DFT results

KBa2LaF8 (space group I-4m2) by DFT-r2SCAN => mean net atomic charge of K from Bader analysis 0.89 e, mean net atomic charge of Ba from Bader analysis 1.72 e, mean net atomic charge of La from Bader analysis 2.37 e, mean net atomic charge of F from Bader analysis -0.84 e
monoclinic Y2O3 (space group C2/m) by DFT-r2SCAN => mean net atomic charge of Y from Bader analysis 2.20 e, mean net atomic charge of O from Bader analysis -1.47 e
Ni₂Ca₃Ge₈ (space group Cmmm, #65) by DFT-r2SCAN => mean net atomic charge of Ca from Bader analysis 1.41 e, mean net atomic charge of Ni from Bader analysis -0.45 e, mean net atomic charge of Ge from Bader analysis -0.42 e
Pt₁₂FeMg₃ (space group P4/mmm, #123) by DFT-r2SCAN => mean net atomic charge of Mg from Bader analysis 1.66 e, mean net atomic charge of Fe from Bader analysis 1.06 e, mean net atomic charge of Pt from Bader analysis -0.50 e